DFT results

[r2SCAN+rVV10] Rb3Sr2NpSe6 (space group C2/m): distance to the next valence band of its spin = 0.11 eV
[r2SCAN+U+rVV10] Rb2CaMnI6 (space group R-3): distance to the next valence band of its spin = 0.00 eV
[DFT-r2SCAN] Ba2NpTaO6 (space group C2/m): distance to the next valence band of its spin = 0.05 eV
[r2SCAN+rVV10] KEuPS4 (space group Pnma): distance to the next valence band of its spin = 0.00 eV, distance to the valence top of the other spin = 2.43 eV
[DFT-r2SCAN] MgAuF6 (space group C2/c): distance to the next valence band of its spin = 0.93 eV
[DFT-r2SCAN] AlB12C2 (space group Cm): distance to the next valence band of its spin = 0.83 eV
[r2SCAN+U+rVV10] Cs2HgWCl6 (space group R-3m): distance to the next valence band of its spin = 0.16 eV
[r2SCAN+U] NaLaNiWO6 (space group P21/m): distance to the next valence band of its spin = 0.00 eV